r²SCAN gives ScFe4P12 in Im-3 a minimum Fe–P interatomic distance of 2.22 Å and a minimum Sc–P interatomic distance of 2.94 Å.

r²SCAN gives 2H-CuGaO2 a one-dimensional rms displacement of Cu atoms at 298 K of 0.097 Å, a one-dimensional rms displacement of Ga atoms at 298 K of 0.063 Å and a one-dimensional rms displacement of O atoms at 298 K of 0.068 Å.

SOGGA predicts that Ge2AsP in Aem2 (2 + 2 superlattice) has a mean density of states in a window of roughly ±0.4 eV centred on EF of 0.261 states/eV per atom.

r²SCAN predicts that Sc4CoRhCu2 in R-3m has a normalized volume derivative of the magnetic moment, (V/M)(dM/dV) of 1.92 and an inverse volume compressibility of 106 GPa.

r²SCAN predicts that BaSr2RhIn in P4/mmm (remark: metallic, and in good metals electrons carry most of the heat) has a B/G of 1.86, a speed of sound (longitudinal) of 3.26 km s⁻¹, a vt of 1.82 km s⁻¹, a Debye sound velocity vD of 2.03 km s⁻¹, a ΘD of 183 K and a minimum phonon thermal conductivity of 0.35 W/m·K.

r²SCAN predicts that Ba6Au3Ge in P2_1/m has a bandgap calculated with spin–orbit coupling (SOC) of 0.00 eV.

r²SCAN gives LaAu10Zn2 in Fmmm a real permittivity ε′ at 633 nm of -16 and an imaginary part of the dielectric constant at a wavelength of 633 nm of 16.

r²SCAN predicts that MgP2O6 in C2/c has an ε(0) of 5.4.

WC gives AlIn3S6 in Cm (remark: doubtful) an orientationally averaged effective hole mass (harmonic average) of 0.799 m0.

r2SCAN+rVV10 gives Pm-3n Mo3Ga(110) on Pbam Pb3O4(100) (remark: this method failed a lab check: work of separation) a work of separation W_sep of 3.44 J/m2.

r²SCAN gives Al3Sn(BO3)4 in R32 a ⟨q_Bader⟩(Al) of 2.61 e, a ⟨q_Bader⟩(Sn) of 2.00 e, a ⟨q_Bader⟩(B) of 2.43 e and a ⟨q_Bader⟩(O) of -1.63 e.

RPA@r2SCAN gives ScSeF in C2/m a heat of formation of -2.79 eV atom⁻¹.

r²SCAN predicts that a (10-10)-cut slab of Mn3Cu4Ge2 (around 12 Å in thickness, indices relative to the ordered structure's axes, outermost Cu exchanged for Pd) has a mean density of states in a window of roughly ±0.2 eV centred on EF of 0.419 states/eV per atom, a spin polarisation of the electronic states near the Fermi level of -22.59 % and a largest local spin magnetic moment μ_spin of 3.981 μB.

r²SCAN gives Y2Ga3Si in Pmm2 a volume-specific absorption cross-section σ_abs/V of a small sphere in H₂O (400–700 nm) of 14 μm²/μm³ and a volume-specific absorption cross-section σ_abs/V of a small sphere in H₂O (700–1350 nm) of 3.9 μm²/μm³.

r2SCAN+rVV10 predicts that Lu2MgTe4 (10-2) in P2/m has a surface energy σ of 0.53 J/m2.

r²SCAN predicts that ZnHfN2 in I4_1/amd has a minimum Hf–N interatomic distance of 2.18 Å and a minimum Zn–N interatomic distance of 2.18 Å.

r²SCAN predicts that Li2C2O4 in P2_1/c has an electron polaron coupling constant α of 9.89 and an averaged LO-phonon energy ELO of 50 meV.

r²SCAN predicts that ScSi in Pnma has a wavelength of the dip in R(λ) of 440 nm and a dip reflectivity R_dip of 42 %.

r2SCAN+SOC gives electrons in RbVO2(SeO4)·3H2O in P21 a max. power factor/τ (T = 300 K) of 17 ×10¹⁰ W/(m K² s), a max. power factor/τ (T = 600 K) of 23 ×10¹⁰ W/(m K² s) and a max. power factor/τ (T = 900 K) of 24 ×10¹⁰ W/(m K² s).

r²SCAN gives Ba2Pt3InSn4 in P-4m2 a barium 5d density of states at the Fermi energy per eV per barium atom of 0.41, a platinum 5d density of states at the Fermi energy per eV per platinum atom of 0.24, an indium 5s density of states at the Fermi energy per eV per indium atom of 0.069, an indium 5p density of states at the Fermi energy per eV per indium atom of 0.21, a tin 5s density of states at the Fermi energy per eV per tin atom of 0.047 and a tin 5p density of states at the Fermi energy per eV per tin atom of 0.41.

r²SCAN gives Ca3Zn4Ge2 in C2/m a density of states at the Fermi level of 0.29 per eV per atom.

r²SCAN gives Ni5Ge3 in C2/c (at 300 K) (remark: metallic, and in good metals electrons carry most of the heat; the lattice part leaves out scattering by electrons, so may be too high) a Wiedemann–Franz estimate of the electron thermal conductivity in PBEsol at room temperature of 21 W/m·K, a lattice thermal conductivity of 1.5 W/m·K, a monoisotopic lattice thermal conductivity of 1.5 W/m·K, a lattice thermal conductivity κL for 100 nm grains of 1.4 W/m·K, a phonon thermal diffusivity Dph of 0.46 mm²/s, a volumetric heat capacity at constant volume of 3.19 MJ/(m³ K) and a heat-capacity-weighted relative anharmonic linewidth (% of phonon frequency) of 5.6.

r²SCAN gives Zr2Se3 in C2/m a mass density of 5.99 g/cm^3, a ΔE vs. competing phases of 12 meV per atom, an E_coh per atom of 5.37 eV atom⁻¹ and a N(EF) of 0.50 per eV per atom.

r²SCAN gives Mo3Al8 in C2/m a pressure coefficient of the highest-frequency mode of 3.4 cm-1/GPa, a Grueneisen coefficient of the highest-lying vibrational mode of 1.22, a minimum mode Grüneisen parameter γ_min (ω ≥ 50 cm-1) of 1.22 and a B0 of 153 GPa.